- C10H6CrO5 in P-1, no. 2: r²SCAN+rVV10 distance to the convex hull 338 meV atom⁻¹, E_coh per atom 5.39 eV/atom, volumetric mass density 1.84 g/cm^3
- C13H12CrO5 in P-1, no. 2: r²SCAN+rVV10 distance to the convex hull 305 meV atom⁻¹, E_coh per atom 5.03 eV/atom, volumetric mass density 1.70 g/cm^3
- zinc iodate in P21, no. 4: r2SCAN distance to the convex hull 0.0 meV atom⁻¹, E_coh per atom 2.96 eV/atom, volumetric mass density 5.15 g/cm^3, SOC-corrected formation energy -0.612 eV/atom; vs observed: Zn(IO3)2 (phase not stated): density 5.063 g/cm³ (278 K)
- Ca3F8Hg in Pm-3m, no. 221: r2SCAN distance to the convex hull 2 meV atom⁻¹, E_coh per atom 4.73 eV/atom, volumetric mass density 4.79 g/cm^3, SOC-corrected formation energy -3.580 eV/atom
- NaLaP2O7 in Pnma: r2SCAN distance to the convex hull 0.0 meV atom⁻¹, E_coh per atom 5.77 eV/atom, volumetric mass density 3.80 g/cm^3; vs observed: density 3.81 g/cm³ (single crystal, calculated from X-ray cell, X-ray diffraction)
- C16H18N2Zn in P-1: r²SCAN+rVV10 distance to the convex hull 215 meV atom⁻¹, E_coh per atom 4.75 eV/atom, volumetric mass density 1.46 g/cm^3
- FeMo2O8Pb in C2/m, no. 12: r²SCAN+U distance to the convex hull 62 meV atom⁻¹, volumetric mass density 4.99 g/cm^3, SOC-corrected formation energy -1.778 eV/atom
- K2Pt(SeO3)2 in C2/m: r²SCAN+rVV10 distance to the convex hull 106 meV atom⁻¹, E_coh per atom 3.91 eV/atom, volumetric mass density 4.59 g/cm^3, SOC-corrected formation energy -1.142 eV/atom
- FeOF in P21/c: r²SCAN+U distance to the convex hull 10 meV atom⁻¹, volumetric mass density 4.52 g/cm^3; vs observed: FeOF (rutile, P42/mnm): density 4.56 g/cm³ (X-ray density, X-ray cell)
- LaZn3P3 in P63/mmc: r2SCAN distance to the convex hull 7 meV atom⁻¹, E_coh per atom 3.40 eV/atom, volumetric mass density 4.96 g/cm^3
- BaI8Na6 in Fm-3m, no. 225: r²SCAN+rVV10 distance to the convex hull 37 meV atom⁻¹, E_coh per atom 2.94 eV/atom, volumetric mass density 3.96 g/cm^3, SOC-corrected formation energy -1.545 eV/atom
- potassium tetrabromoaluminate in Pnna, no. 52: r²SCAN+rVV10 distance to the convex hull 0.0 meV atom⁻¹, E_coh per atom 3.34 eV/atom, volumetric mass density 3.29 g/cm^3
- Cs4O10P2U in P42/nmc, no. 137: r2SCAN distance to the convex hull 0.0 meV atom⁻¹, E_coh per atom 5.22 eV/atom, volumetric mass density 4.96 g/cm^3, SOC-corrected formation energy -2.681 eV/atom
- C13H10NO2P in C2, no. 5: r²SCAN+rVV10 distance to the convex hull 202 meV atom⁻¹, E_coh per atom 5.29 eV/atom, volumetric mass density 1.44 g/cm^3
- MgBr2 in R-3m: r²SCAN+rVV10 distance to the convex hull 0.0 meV atom⁻¹, E_coh per atom 3.30 eV/atom, volumetric mass density 3.84 g/cm^3; vs observed: MgBr2 (P-3m1): cohesive energy 214 kcal/mol (298 K), density 3.855 g/cm³ (calculated X-ray density)
- B2CuO6Sn in P-1, no. 2: r2SCAN distance to the convex hull 47 meV atom⁻¹, E_coh per atom 5.64 eV/atom, volumetric mass density 5.15 g/cm^3, SOC-corrected formation energy -1.975 eV/atom
- GaNi4Yb in Cmmm, no. 65: r2SCAN (remark: One compound that might be among its lowest competing phases, Yb2Ni5Ga5 (structure by analogy, space group Pm, with 36 atoms in its primitive cell), went uncalculated, so the energy above the hull may be too low) distance to the convex hull 0.0 meV atom⁻¹
- F6Li2MgNi in R3, no. 146: r²SCAN+U distance to the convex hull 13 meV atom⁻¹, volumetric mass density 3.52 g/cm^3
- At2HgO2Sr2 in C2/m, no. 12: r²SCAN+rVV10 distance to the convex hull 0.0 meV atom⁻¹, volumetric mass density 7.26 g/cm^3, SOC-corrected formation energy -1.835 eV/atom
- AgCoPdO4 in Imma: r²SCAN+U distance to the convex hull 37 meV atom⁻¹, volumetric mass density 7.12 g/cm^3
- AgF6ScSr in P-31c, no. 163: r2SCAN distance to the convex hull 60 meV atom⁻¹, E_coh per atom 5.08 eV/atom, volumetric mass density 4.00 g/cm^3
- Cl2CuK in R-3m, no. 166: r²SCAN+rVV10 distance to the convex hull 110 meV atom⁻¹, E_coh per atom 3.28 eV/atom, volumetric mass density 2.13 g/cm^3
- Br6InLi2Sb in R-3, no. 148: r²SCAN+rVV10 distance to the convex hull 110 meV atom⁻¹, E_coh per atom 2.83 eV/atom, volumetric mass density 3.86 g/cm^3, SOC-corrected formation energy -1.068 eV/atom
- SrRhAsO6 in P312: r2SCAN distance to the convex hull 89 meV atom⁻¹, E_coh per atom 4.64 eV/atom, volumetric mass density 5.07 g/cm^3